Within r²SCAN+rVV10, CH5ClNO3PZn in P21/c is found to have an elastic constant (C11) of 54.8 GPa, an elastic constant (C12) of 20.3 GPa, an elastic constant (C13) of 32.3 GPa, an elastic constant (C22) of 47.5 GPa, an elastic constant (C23) of 23.5 GPa and an elastic constant (C33) of 51.9 GPa.

Within r²SCAN+rVV10, C5H4N2O5Pb in P21/c is found to have an elastic constant (C46) of 6.0 GPa.

Sc6CrSb2 in P-62m was studied in r2SCAN, where its elastic constant (C11) equals 136 GPa, its elastic constant (C12) equals 42.1 GPa, its elastic constant (C13) equals 41.6 GPa, its elastic constant (C33) equals 106 GPa and its elastic constant (C44) equals 53.5 GPa.

La2SnBi6 in C2/m was studied in r²SCAN+rVV10, where its elastic constant (C46) equals -6.5 GPa.

Mn2Rh2O7 in Fd-3m was studied in r²SCAN+U, where its elastic constant (C11) equals 307 GPa, its elastic constant (C12) equals 96.6 GPa and its elastic constant (C44) equals 61.0 GPa.

Within r2SCAN, Mg2Ir5GaB2 in P4/mbm is found to have an elastic constant (C11) of 382 GPa, an elastic constant (C12) of 167 GPa, an elastic constant (C13) of 139 GPa, an elastic constant (C33) of 483 GPa, an elastic constant (C44) of 111 GPa and an elastic constant (C66) of 117 GPa.

Within r2SCAN, ScPt6Ga in P4/mmm is found to have an elastic constant (C11) of 309 GPa, an elastic constant (C12) of 185 GPa, an elastic constant (C13) of 189 GPa, an elastic constant (C33) of 314 GPa, an elastic constant (C44) of 100 GPa and an elastic constant (C66) of 99.5 GPa.

Within r2SCAN, Ag8ZnGa2 in C2/m is found to have an elastic constant (C46) of -3.9 GPa.

Within r2SCAN, Sr3In2 in C2/c is found to have an elastic constant (C44) of 14.0 GPa, an elastic constant (C55) of 21.9 GPa, an elastic constant (C66) of 14.4 GPa, an elastic constant (C15) of -13.1 GPa, an elastic constant (C25) of 8.9 GPa and an elastic constant (C35) of -1.7 GPa.

Within r2SCAN, Y3Co2Ge4 in C2/m is found to have an elastic constant (C46) of 8.4 GPa.

Within r²SCAN+rVV10 and r²SCAN, AgMgInSe3 in Cm is found to have an elastic constant (C46) of -5.1 GPa.

Within r2SCAN, SrLa3Rh4O12 in Pm is found to have an elastic constant (C44) of 68.6 GPa, an elastic constant (C55) of 83.7 GPa, an elastic constant (C66) of 51.4 GPa, an elastic constant (C15) of 1.0 GPa, an elastic constant (C25) of -9.4 GPa and an elastic constant (C35) of 3.8 GPa.